First-principles data

We ran DFT (r2SCAN) on tetragonal La₂Pd₃Ga₄Al (#115) and found that its first-neighbor distance r(Pd–Ga) is 2.52 Å, its first-neighbor distance r(Ga–Al) is 2.60 Å and its first-neighbor distance r(La–Pd) is 3.30 Å.
We ran r2SCAN+rVV10 on monoclinic Sc₄Bi₂SbAs (#10) and found that its interband part of Im ε(ω) at a photon energy of 0.5 eV is 9.0, its interband part of Im ε(ω) at a photon energy of 0.75 eV is 9.5, its interband part of Im ε(ω) at a photon energy of 1 eV is 14, its interband part of Im ε(ω) at a photon energy of 1.25 eV is 17, its interband part of Im ε(ω) at a photon energy of 1.5 eV is 16 and its interband part of Im ε(ω) at a photon energy of 2 eV is 13.
We ran DFT (r2SCAN) on Sr2PtGe (P21/m) and found that its electric field gradient Vzz at Ge is 3.91 ×10²¹ V/m², its absolute value of eQV_zz/h at the germanium nucleus is 18.5 MHz and its highest NQR transition frequency for Ge is 3.04 MHz.
When rhombohedral Fe₆Ga (#166) is calculated with r2SCAN+rVV10, with independent particles, the thin-film extinction coefficient (k) at λ = 365 nm is 2.76 and the 365 nm refractive index (RI) of the film is 2.60.
When monoclinic HfZr₆In₅ (#10) is calculated with DFT (r2SCAN), the DOS(EF) (with SOC) is 0.81 per eV per atom.
We ran r2SCAN with spin–orbit coupling on monoclinic Cr₃NiAs₄ (#10) and found that its spin magnetization is 0.40 T.
We ran DFT (r2SCAN) on a dilute Sc solute in VNiP (Pnma) (remark: it replaces V) and found that its solution energy referenced to the solute chemical potential at saturation is 0.47 eV and its ΔV is 6.6 Å³ per solute atom.
When orthorhombic LaRu₂CP (#63) is calculated with DFT (r2SCAN), the mean Bader charge on lanthanum atoms is 1.64 e, the mean Bader charge on ruthenium atoms is 0.04 e, the mean Bader charge on carbon atoms is -1.06 e and the mean Bader charge on phosphorus atoms is -0.65 e.
When the (107) surface of Mn3Cu2 (I4/mmm) is calculated with DFT (r2SCAN), the γ_surf is 1.9 J m⁻².
When amorphous Al–Y–Hf–Ti–O (16.5 at.% Al, 8.6 at.% Y, 7.1 at.% Hf, 5.3 at.% Ti and 62.5 at.% O) is calculated with r2SCAN+rVV10 (remark: a learned potential made the glass), the harmonic vibrational heat capacity per unit mass at 100 K is 0.172 kJ/(kg K), the harmonic vibrational heat capacity per unit mass at 150 K is 0.275 kJ/(kg K), the harmonic vibrational heat capacity per unit mass at 200 K is 0.360 kJ/(kg K), the harmonic vibrational heat capacity per unit mass at 250 K is 0.426 kJ/(kg K), the harmonic vibrational heat capacity per unit mass at room temperature is 0.476 kJ/(kg K) and the harmonic vibrational heat capacity per unit mass at 400 K is 0.542 kJ/(kg K).
We ran r2SCAN with HSE06 band edges on the yttrium self-interstitial in cubic YSc₃O₆ (#206) and found that its unpaired-electron count n_unp at a net charge of +3 is 0.00, its unpaired-electron count n_unp at a net charge of +2 is 1, its unpaired-electron count n_unp at a net charge of +1 is 2, its unpaired-electron count n_unp at a net charge of 0 is 1 and its unpaired-electron count n_unp at a net charge of -1 is 0.00.
We ran hybrid DFT (HSE06) on orthorhombic KNiUSe₃ (#63) and found that its calculated band gap Eg is 1.5 eV.
We ran DFT (r2SCAN) on beta-sodium aluminate (at 300 K) and found that its wavenumber below which vibrational modes carry 50% of the heat current is 72 cm⁻¹ and its wavenumber below which vibrational modes carry 90% of the heat current is 204 cm⁻¹.
When YZr2N3 (I4/mmm) is calculated with DFT-PBEsol, the shear modulus is 161 GPa and the elastic modulus (E) is 392 GPa.
We ran PET-OMat-S (machine-learned potential) on rhombohedral ordered Cd₀.₅Hg₀.₅S (#160) and found that its V/N is 27 Å^3/atom.
We ran hybrid DFT (HSE06) on Sm3AsS3 (R3c) (remark: 4f levels left out) and found that its calculated band gap Eg is 1.3 eV.